DFT results

1. Heusler LiAg$_{2}$Sn: DFT (r2SCAN) (remark: has imaginary modes) most imaginary phonon frequency -22 cm-1, highest phonon frequency 278 cm-1